First-principles data

Q: What does r2SCAN+rVV10 give for La4Sb3Te (I4/mmm) (remark: metallic, and in good metals electrons carry most of the heat)?
A: The Pugh's ductility index (B/G) is 1.76, the longitudinal wave velocity is 4.06 km s⁻¹, the v_t is 2.31 km s⁻¹, the average speed of sound is 2.56 km s⁻¹, the Debye temperature (Θ_D) is 235 K and the κ_min is 0.46 W/m-K.

Q: What does r2SCAN+rVV10 give for InSnSe3 (P-1) (remark: metallic, and in good metals electrons carry most of the heat)?
A: The Pugh's ductility index (B/G) is 1.86, the longitudinal wave velocity is 2.91 km s⁻¹, the v_t is 1.63 km s⁻¹, the average speed of sound is 1.81 km s⁻¹, the Debye temperature (Θ_D) is 179 K and the κ_min is 0.38 W/m-K.

Task: estimate the r²SCAN result for LiNaSe (Pnma).
Answer: Pugh's ductility index (B/G) 1.43, longitudinal wave velocity 4.57 km s⁻¹, v_t 2.75 km s⁻¹, average speed of sound 3.04 km s⁻¹, Debye temperature (Θ_D) 337 K and κ_min 0.77 W/m-K

Q: What does r2SCAN+rVV10 give for C18H32CuN2O8P2 (P-1)?
A: The Pugh's ductility index (B/G) is 2.11, the longitudinal wave velocity is 4.61 km s⁻¹, the v_t is 2.48 km s⁻¹, the average speed of sound is 2.77 km s⁻¹, the Debye temperature (Θ_D) is 402 K and the κ_min is 1.3 W/m-K.

Task: estimate the r²SCAN result for Y3BS6 (Cmc2_1).
Answer: Pugh's ductility index (B/G) 2.19, longitudinal wave velocity 5.61 km s⁻¹, v_t 2.99 km s⁻¹, average speed of sound 3.34 km s⁻¹, Debye temperature (Θ_D) 358 K and κ_min 0.83 W/m-K

Q: What does r²SCAN give for SrTi4P6O24 (R-3)?
A: The Pugh's ductility index (B/G) is 1.23, the longitudinal wave velocity is 6.75 km s⁻¹, the v_t is 4.22 km s⁻¹, the average speed of sound is 4.64 km s⁻¹, the Debye temperature (Θ_D) is 589 K and the κ_min is 1.5 W/m-K.

Q: What does r2SCAN+U give for VTaBa2O6 (I4/mmm)?
A: The Pugh's ductility index (B/G) is 1.63, the longitudinal wave velocity is 6.38 km s⁻¹, the v_t is 3.71 km s⁻¹, the average speed of sound is 4.11 km s⁻¹, the Debye temperature (Θ_D) is 517 K and the κ_min is 1.4 W/m-K.

Q: What does r2SCAN+rVV10 give for C9H7I2Mo (P-1)?
A: The Pugh's ductility index (B/G) is 1.74, the longitudinal wave velocity is 2.52 km s⁻¹, the v_t is 1.44 km s⁻¹, the average speed of sound is 1.60 km s⁻¹, the Debye temperature (Θ_D) is 202 K and the κ_min is 0.54 W/m-K.

Q: What does r2SCAN+rVV10 give for Ti2HfTe6 (P-31m) (remark: metallic, and in good metals electrons carry most of the heat)?
A: The Pugh's ductility index (B/G) is 1.49, the longitudinal wave velocity is 2.91 km s⁻¹, the v_t is 1.73 km s⁻¹, the average speed of sound is 1.92 km s⁻¹, the Debye temperature (Θ_D) is 187 K and the κ_min is 0.38 W/m-K.

Q: What does r²SCAN give for Ti5MoPt2 (I4/mmm) (remark: metallic, and in good metals electrons carry most of the heat)?
A: The Pugh's ductility index (B/G) is 2.83, the longitudinal wave velocity is 5.16 km s⁻¹, the v_t is 2.53 km s⁻¹, the average speed of sound is 2.84 km s⁻¹, the Debye temperature (Θ_D) is 336 K and the κ_min is 0.90 W/m-K.

Task: estimate the r2SCAN+rVV10 result for cubic antiperovskite BiSr3N.
Answer: Pugh's ductility index (B/G) 1.19, longitudinal wave velocity 4.27 km s⁻¹, v_t 2.69 km s⁻¹, average speed of sound 2.96 km s⁻¹, Debye temperature (Θ_D) 290 K and κ_min 0.58 W/m-K

Q: What does r²SCAN give for CuYSi (I4_1md) (remark: metallic, and in good metals electrons carry most of the heat)?
A: The Pugh's ductility index (B/G) is 1.82, the longitudinal wave velocity is 5.82 km s⁻¹, the v_t is 3.28 km s⁻¹, the average speed of sound is 3.64 km s⁻¹, the Debye temperature (Θ_D) is 408 K and the κ_min is 0.98 W/m-K.